DFT results

- MgMnF6 (space group R-3, no. 148): r2SCAN+U vibrational contribution to the entropy at 50 K 8.8 J/(mol K), vibrational contribution to the entropy at 100 K 36.8 J/(mol K), vibrational contribution to the entropy at 200 K 103.2 J/(mol K), vibrational contribution to the entropy at 298 K 159.2 J/(mol K), vibrational contribution to the entropy at 600 K 280.8 J/(mol K), vibrational contribution to the entropy at 1000 K 378.4 J/(mol K)